DFT results

According to DFT-r2SCAN, α-Mg₂C₃ has a compliances at 0 K (S11) of 6.87 1/TPa, a compliances at 0 K (S22) of 9.31 1/TPa, a compliances at 0 K (S33) of 8.75 1/TPa, a compliances at 0 K (S12) of -3.06 1/TPa, a compliances at 0 K (S13) of -1.62 1/TPa and a compliances at 0 K (S23) of -2.30 1/TPa. At the revTPSS level, V₂CoNiSi₂ (P4̄m2) (+1% biaxial strain parallel to (001)) (remark: doubtful) shows a net moment of 0.13 μB/atom. At the r²SCAN with HSE06 band edges level, a Tm_Sr center in pseudowollastonite-type SrSiO₃ (Wyckoff position 8f (0.09, 0.24, 0.5), at the chemical potential limit most favorable to the defect) (remark: further charges may be stable) shows a formation energy with Fermi level in mid gap of -0.31 eV. According to r²SCAN+rVV10, 1L antimonene in contact with Sn (101) has a unrelaxed work of separation of 0.456 J/m², a spacing of 2.84 Å, a work function of the contact of 4.28 eV and a change of vacuum level on adding the sheet of -0.0754 eV. In experiments on YB4 (P4/mbm), the formation enthalpy is -261.7 kJ/mol, or -0.5425 eV/atom (UB4 type, 298 K, reaction calorimetry with Pt). At the BEEF-vdW, with its ensemble's spread level, YB₄ (P4/mbm) shows an energy of formation of -0.60 eV/atom. At the HSE06 + spin-orbit coupling level, holes in Y₄N₂Se₂S (C2/m) shows a Seebeck coefficient at 900 K (doping 1e+18 per cm³) of 694 μV/K, a Seebeck coefficient at 900 K (doping 1e+19 per cm³) of 496 μV/K, a Seebeck coefficient at 900 K (doping 1e+20 per cm³) of 303 μV/K and a Seebeck coefficient at 900 K (doping 1e+21 per cm³) of 144 μV/K. According to DFT-r2SCAN, MoPt₄Cu (C2/m) has an electrons per atom (filled shells, Mo 4d) of 5.1, a band centre from the Fermi level (filled shells, Mo 4d) of -3.18 eV, an electrons per atom (filled shells, Pt 5d) of 8.9, a band centre from the Fermi level (filled shells, Pt 5d) of -3.57 eV, an electrons per atom (filled shells, Cu 3d) of 9.7 and a band centre from the Fermi level (filled shells, Cu 3d) of -2.43 eV. According to DFT-r2SCAN, a (112̄0)-oriented MgZn₂N₂ surface (P3̄m1) (5.0-Å-thick slab) (remark: doubtful: the gap is so narrow that the bands may be crossed or inverted) has a computed band gap of 0.06 eV. At the DFT-r2SCAN level, CaNbAl₁₁ (C2/m) shows a shear modulus of 54.0 GPa, a Young's modulus of 134 GPa, a Poisson ratio of 0.24, a density of 3.10 g/cm³, a hydrostatic bulk modulus of 86.6 GPa and a universal anisotropy index of 0.16. At the r²SCAN+rVV10 level, the (211) surface of Ag2BiCuSe4 (I-42m) shows a surface energy of 0.38 J/m2. At the DFT-r2SCAN level, SrMg₂O₃ (P3̄m1) shows a computed least direct gap of 4.20 eV. According to DFT-r2SCAN, LaZr (Pbcm) has a quadrupole coupling size (Zr) of 26.0 MHz and a highest NQR line (Zr) of 7.73 MHz. At the DFT-r2SCAN level, TaMn₂B₄ (Immm) shows a unscreened plasma energy of free electrons of 3.97 eV, a least unscreened plasma energy over polarisations of 3.75 eV, a sunlight absorbed by an opaque piece of 44 %, a daylight through a 10 nm film of 21 % and a mean interband ε2 from 800 to 2500 nm of 33. According to r²SCAN with HSE06 band edges, crystalline Hf₃TiN₄/Al₂O₃, with 7 interfacial O atoms per nm² (remark: a learned potential made the glass; doubtful) has a hole barrier of 3.602 eV. At the HSEsol level, Pd₃Ag₄ (Immm) shows a density of states within about 0.2 eV of the Fermi level of 0.230 states/eV per atom. According to DFT-HSE06, LuRuSn (P4/nmm) has a lowest optical phonon at the zone centre (negative if imaginary) of 79.67 cm⁻¹. At the DFT-r2SCAN level, Ir₇Sn (Fm3̄m) (same cell size and shape as Ir₇Al) shows a mean distance to the nearest neighbour of 2.716 Å and a mean distance from the Sn site to its 12 nearest neighbours of 2.716 Å. According to r²SCAN+U+rVV10, MnSnBr₄ (C2/m) has a largest spin moment within a sphere of 4.57 μB. At the DFT-r2SCAN level, CaSc3Zr2N6 (C2/m) shows a mean Bader charge (Ca) of 1.38 e, a mean Bader charge (Sc) of 1.85 e, a mean Bader charge (Zr) of 2.20 e and a mean Bader charge (N) of -1.89 e. According to DFT-r2SCAN, La₂Rh₃PdP₄ (P4̄m2) has a resistivity times mean free path along worst axis of 47.7 ×10⁻¹⁶ Ω m² and a spin polarisation of current of 7 %. At the r²SCAN+rVV10 with HSE06 band edges level, a Va_Au center in Au₃NbTe₄ (P4̄3m) shows a unpaired electrons (charge 0) of 1 and a unpaired electrons (charge -1) of 0.00. According to DFT-r2SCAN, PbMg(SO₄)₂ (C2/m) has a distance to the next valence band of 0.00 eV. At the r²SCAN+rVV10 level, Sr₄BiSbO (I4mm) shows a mean phonon frequency (Sr) of 111 cm-1, a mean phonon frequency (Bi) of 69 cm-1, a mean phonon frequency (Sb) of 97 cm-1 and a mean phonon frequency (O) of 291 cm-1. According to DFT-r2SCAN, TiPd₃In₂ (Cmmm) has a mean Bader charge (Ti) of 1.54 e, a mean Bader charge (Pd) of -0.84 e and a mean Bader charge (In) of 0.49 e. According to r²SCAN+U, Tutton salt Tl₂Mn(SeO₄)₂·6H₂O has a net moment of 0.16 μB/atom. At the DFT-r2SCAN level, Y₂CuHfO₆ (Pc) shows an energy of formation of -3.21 eV/atom. According to DFT-r2SCAN, MgIrIn (P4₂/mnm) has an energy of formation of -0.42 eV/atom. At the DFT-r2SCAN level, Tl₃Ga₉O₂S₁₃ (P6̄) shows a strongest Raman line of 221 cm-1, a strongest Raman line percent of area of 31, a strongest Raman line efficiency of 620 ×10⁻⁹ per cm per sr, a total Raman efficiency of 2000 ×10⁻⁹ per cm per sr and a mean electronic permittivity of 5.49. According to DFT-HSE06, Hg2SBrCl (C2/m) has a computed band gap of 2.56 eV. At the DFT-r2SCAN level, MgTiPt₁₄ (P4/mmm) shows a states at the Fermi level of 1.05 per eV per atom. At the DFT-r2SCAN level, Co₂Pd₉Cu (P4/mmm) shows a mean Bader basin volume (Co) of 10.9 Å³, a mean Bader basin volume (Pd) of 15.3 Å³ and a mean Bader basin volume (Cu) of 11.3 Å³. At the DFT-r2SCAN level, Cu2CdGeS4 (I-42m) (remark: signs depend on the cell's orientation) shows a Pockels coefficient (r41) of 4.02 pm/V and a Pockels coefficient (r63) of 3.27 pm/V.